Calculated properties

tetragonal Cu4Ga3PtY2 [P-4m2, tetragonal] by r²SCAN (remark: metallic, and in good metals electrons carry most of the heat) => K/G 4.04, speed of longitudinal sound waves 4.27 km s⁻¹, vt 1.84 km s⁻¹, average acoustic velocity 2.08 km s⁻¹, Debye temperature TD 242 K, theoretical minimum κL 0.67 W/(m K)
YMn2B2 [I4/mmm] by r²SCAN (remark: metallic, and in good metals electrons carry most of the heat) => K/G 1.15, speed of longitudinal sound waves 6.71 km s⁻¹, vt 4.26 km s⁻¹, average acoustic velocity 4.68 km s⁻¹, Debye temperature TD 601 K, theoretical minimum κL 1.6 W/(m K)